Simulation summary

Q: What does DFT-r2SCAN give for Li₂Se₄SiZn (space group I4̄, no. 82)?
A: The Zn 3d electron count per atom (filled states) is 10, the barycentre of the filled part of the Zn 3d band referenced to the valence band edge E_v is -5.97 eV, the Si 3p electron count per atom (filled states) is 2.2, the Se 4p electron count per atom (filled states) is 4.9 and the barycentre of the filled part of the Se 4p band referenced to the valence band edge E_v is -1.81 eV.

Q: What does DFT-r2SCAN give for AuNbPd₄ (space group C2/m, no. 12)?
A: The mean atoms-in-molecules (AIM) charge on Nb is 1.50 e, the mean atoms-in-molecules (AIM) charge on Pd is -0.28 e and the mean atoms-in-molecules (AIM) charge on Au is -0.39 e.

Q: What does r2SCAN+SOC give for the (100) facet of LaSeSn (space group P4/nmm, no. 129) (thickness t = 4.2 Å)?
A: The γ_surf is 0.57 J m⁻².

Task: estimate the r2SCAN+rVV10 result for LaSb₂ (space group Cmce, no. 64).
Answer: electric field gradient V_zz at La 4.36 ×10²¹ V/m², La-site field-gradient asymmetry parameter 0.56, size of the La NMR quadrupolar coupling C_Q 21.7 MHz and highest-frequency La NQR line 4.50 MHz

Task: estimate the r2SCAN+D3(BJ) result for TeO2 (space group P42/mbc).
Answer: ρ_calc 5.513 g/cc, mean nearest-neighbour distance 1.875 Å, a 8.492 Å, c 5.332 Å and average Te-site bond length (3 nearest neighbors) 1.906 Å
As measured, TeO2 (P41212) has a density of 5.9 g/cm³.

Task: estimate the r2SCAN+rVV10 with HSE06 band edges result for the point defect Al_{Si} in S₂Si (space group P2₁/c, no. 14) (remark: further charges may be stable).
Answer: zero-phonon line energy E_ZPL for capture of an electron by the defect with charge 0 2.92 eV, Franck–Condon shift for electron capture at charge 0 0.40 eV, mean phonon energy ħω for electron capture at q = 0 53 meV, lower bound on the Huang–Rhys factor S for electron capture in charge state 0 7.7, classical nonradiative multiphonon (NMP) barrier for electron capture in charge state 0 3.92 eV and PL peak position for radiative electron capture by the 0 charge state 2.52 eV

Q: What does r2SCAN+rVV10 shifted to the HSE06 gap give for Rb3NdTb2Se6 (space group C2/m)?
A: The refractive index along c* at a wavelength of 589 nm is 2.31, the refractive index along the b axis at 589 nm is 2.47 and the RI at 589 nm (along a) is 2.47.

Q: What does r2SCAN+rVV10 give for V(110) on Sn-ended Zr2SnC(0001) (211 MAX structure)?
A: The work of separation W_sep is 3.53 J m⁻², the adhesion energy W_ad (capped at twice the metal's surface energy) is 3.53 J m⁻², the Young's contact angle is 78 deg and the interface spacing is 2.29 Å.

Task: estimate the HSE06+D3 result for TlBrF (space group Pm).
Answer: formation energy -1.26 eV/atom

Task: estimate the DFT-HSE06 result for AgOs(PO4)2 (space group C2/m).
Answer: calculated min. direct gap 1.61 eV

Q: What does DFT-r2SCAN give for GeHf₂Sb (space group R3m, no. 160)?
A: The electronic density of states N(E_F) with SO coupling is 0.51 per eV per atom.

Q: What does r2SCAN+rVV10 give for a-InSbTeSe (atomic ratio In:Sb:Te:Se = 17:12:63:8) (remark: a learned potential made the glass)?
A: The density d is 5.75 g/cc.

Task: estimate the r2SCAN+SOC result for CrNbP (space group Pnma, no. 62).
Answer: magnetocrystalline anisotropy constant 0.12 MJ/m³, MAE 0.031 meV per magnetic atom, magnetocrystalline anisotropy field μ₀H_A 0.58 T, magnetic hardness parameter 0.74, BH_max limit 56 kJ/m³ and spin magnetization 0.53 T

Task: estimate the r2SCAN+rVV10 result for Sn2Te5 (space group C2/m).
Answer: valence band DOS mass 0.24 m_e, effective density of states in the valence band at 300 K 2.9e+18 cm⁻³ and ΔE(VB1–VB2) 0.67 eV

Task: estimate the DFT-r2SCAN result for pyrargyrite (Ag₃S₃Sb) (space group R3c, no. 161).
Answer: Ag 4d electron count per atom (filled states) 9.8, barycentre of the filled part of the Ag 4d band referenced to the valence band edge E_v -3.92 eV, Sb 5s electron count per atom (filled states) 1.8, barycentre of the filled part of the Sb 5s band referenced to the valence band edge E_v -9.14 eV, Sb 5p electron count per atom (filled states) 2.5 and S 3p electron count per atom (filled states) 4.8

Task: estimate the r2SCAN+rVV10 result for AlSbY₂ (space group Amm2, no. 38).
Answer: average interband dielectric loss factor ε″ over the 800–2500 nm band 19

Q: What does r2SCAN+rVV10 give for P₂Se₆Sn₂ (space group P2₁/c, no. 14)?
A: The bulk elastic modulus is 25 GPa.

Task: estimate the r2SCAN with HSE06 band edges result for N on O's site in Cd5OS4 (space group I-4m2).
Answer: number of unpaired electrons (q = 0) 1 and number of unpaired electrons (q = -1) 0.00

Q: What does DFT (LDA) give for the point defect Sb_{S} (next to 3 Cd and 1 Mg) in CdMgSSe (space group P3m1, no. 156) (1-in-8 replacement) (remark: doubtful: it includes the strain energy of another functional's geometry)?
A: The substitution energy E_sub is 2.87 eV.

Q: What does DFT-r2SCAN give for apatite-type As₃ClO₁₂Sr₅?
A: The m_e* (DOS) is 0.46 m_e, the conduction-band effective DOS at 300 K is 7.7e+18 cm⁻³, the energy separation to the next conduction band is 1.46 eV, the effective mass of holes is 6.3 m_e, the valence band DOS mass is 9.3 m_e and the effective density of states in the valence band at 300 K is 7.2e+20 cm⁻³.

Task: estimate the DFT-r2SCAN result for Cs₄F₁₂Mg₃Sr (space group R3̄m, no. 166).
Answer: convex hull distance ΔE_hull 0.0 meV/atom, E_coh per atom 4.58 eV/atom and ρ_calc 4.35 g/cc

Q: What does DFT-HSE06 give for As₂Ba₂Cd (space group Ibam, no. 72) (under +1.5% shear between [001] and [010])?
A: The calculated direct gap E_g,dir is 1.514 eV, the strain energy per atom is 0.372 meV/atom and the shear stress τ is 0.238 GPa.

Q: What does r2SCAN with HSE06 band edges give for the point defect Si_{Ga} in stannite CuGaSe₄Zn₂ (space group I4̄2m, no. 121)?
A: The (+1/0) donor level above the valence band is 1.78 eV and the (+1/0) donor level below the conduction band is 0.02 eV.

Q: What does r2SCAN+U, scaled to measurement give for Mg₃O₄Zn (space group I4/mmm, no. 139)?
A: The E_em(Mn²⁺) from r²SCAN+U is 1.70 eV.

Task: estimate the DFT-r2SCAN result for TiPdIn2 (space group P4/mmm).
Answer: d ln M/d ln V 8.88 and bulk modulus of elasticity 108 GPa

Task: estimate the r2SCAN+SOC result for Li₆O₆Te (space group R3̄, no. 148).
Answer: spin splitting ΔE_VB 0.00 meV, VB spin-splitting coefficient α 0.00 eV Å, conduction-band spin splitting 0.00 meV and coefficient α of the linear-in-k spin splitting in the conduction band 0.00 eV Å

Q: What does DFT-r2SCAN give for In₂LaMg₂Zn₂ (space group R3̄m, no. 166)?
A: The density of states at the Fermi level is 0.24 per eV per atom.

Task: estimate the r2SCAN+rVV10 result for the R3̄ Pd₂₀Te₇(011̄2)/Fm3̄m strontium fluoride (110) interface (remark: this method failed a lab check: work of separation).
Answer: work of separation W_sep 0.499 J m⁻²

Task: estimate the HSE06+SOC result for p-type conduction in In₃S₆Sc (space group R3, no. 146).
Answer: Seebeck coefficient at 900 K and a carrier concentration of 1e+18 cm⁻³ 791 μV/K, Seebeck coefficient at 900 K and a carrier concentration of 1e+19 cm⁻³ 592 μV/K, Seebeck coefficient at 900 K and a carrier concentration of 1e+20 cm⁻³ 395 μV/K and Seebeck coefficient at 900 K and a carrier concentration of 1e+21 cm⁻³ 204 μV/K

Q: What does DFT-r2SCAN give for F₉Li₂NpTl₃ (space group P3̄m1, no. 164)?
A: The Np-projected spin moment magnitude from a calculation with spin-orbit coupling is 2.45 μB and the total spin moment (SOC included) is 2.87 μB per formula unit.

Task: estimate the DFT-r2SCAN result for BaNiRuAs2 (space group I-4m2).
Answer: Ru-site field-gradient asymmetry parameter 0.00, size of the Ru NMR quadrupolar coupling C_Q 16.7 MHz, highest-frequency Ru NQR line 5.02 MHz, electric field gradient V_zz at As 3.95 ×10²¹ V/m², As-site field-gradient asymmetry parameter 0.22 and size of the As NMR quadrupolar coupling C_Q 29.7 MHz

Task: estimate the DFT-r2SCAN result for AlGaO₈P₂ (space group P3₁21, no. 152).
Answer: ρ_calc 3.08 g/cc, energy above the convex hull of competing phases 1 meV/atom and E_coh per atom 5.58 eV/atom